According to PBEsol, RbLiHgTe2 [I-4m2] has a volume of the unit cell of 311.5 Å³ and a number of atoms in the cell of 10.
At the r2SCAN level, SrNi2Cu4 [I4/mmm] shows a unit cell volume (14 atoms) of 196.3 Å³.
According to HSE06, Nb4Pt [Fmmm] has a conventional cell volume (Z = 4) of 343.8 Å³.
At the optB86b-vdW level, Rb2CP2 [C2/m] shows a cell volume of 316.9 Å³ and a number of atoms in the cell of 10.
According to rev-vdW-DF2, SnMoSe4 [P-6m2] has a cell volume of 137.5 Å³ and a number of formula units Z of 1.
According to PBEsol, In3As2Sb [P3m1] has a unit-cell volume of 182.0 Å³, a number of atoms in the cell of 6 and a volume per atom of 30.34 Å³.
At the r²SCANh level, Ba2PdH4 [P3m1] shows a conventional cell volume of 121.5 Å³ and a number of atoms in the cell of 7.
According to PET-OMAD-S (machine-learned potential), Zn2SnSiSb4 [I-4] has a unit cell volume (16 atoms) of 463.2 Å³.
According to MACE-MPA-0 (machine-learned potential), La2AgCu [Amm2] has a volume of the conventional unit cell of 217.1 Å³ and a number of atoms in the cell of 8.
According to MEAM (force field), Fe7Co [Cmmm] has a volume of the unit cell (Z = 2) of 186.4 Å³.
According to PBEsol, Mg2Hg2S3Se [R3m] has a cell volume V (hexagonal axes) of 595.0 Å³, a number of formula units Z of 3 and a volume per atom of 24.79 Å³.
At the PBEsol level, Ge3C [Imm2] shows a cell volume of 270.4 Å³ and a number of formula units Z of 4.
According to r2SCAN, KPrCr2O8 [P-3m1] has a unit cell volume (Z = 1) of 222.6 Å³.
At the PET-MAD-S 1.6 (machine-learned potential) level, InSnBi [Cm] shows a cell volume of 170.3 Å³ and a number of formula units Z of 2.
According to r2SCAN, BiGaO3 [Pcca] has a volume of the conventional unit cell (Z = 4) of 279.2 Å³.
At the r2SCAN level, TiTa2W [P4/mmm] shows a volume of the unit cell of 68.48 Å³ and a number of atoms in the cell of 4.
At the r2SCAN level, BaMg2F6 [P4/mmm] shows a volume of the conventional unit cell (9 atoms) of 129.8 Å³.
At the OFR2 level, LuAlTa2O8 [P2] shows a volume of the unit cell (12 atoms) of 135.1 Å³.
According to r2SCAN, L21 Rh2CuSn has a unit-cell volume of 234.0 Å³ and a number of atoms in the cell of 16.
According to r²SCAN+rVV10, SmPSe4 [P-1] has a volume of the conventional unit cell (12 atoms) of 330.7 Å³.
At the PBEsol level, Ba2SnTiO6 [Amm2] shows a cell volume (20 atoms) of 269.5 Å³.
According to r2SCAN, Zn2CdAl3Bi3Te3 [Cm] has a volume of the conventional unit cell (Z = 2) of 754.2 Å³.
At the r2SCAN level, Nb4CuGaC2 [P-6m2] shows a unit cell volume of 113.4 Å³ and a number of formula units Z of 1.
According to r²SCAN+rVV10, beta-BaZn2As2 [I4/mmm] has a unit cell volume (10 atoms) of 226.5 Å³.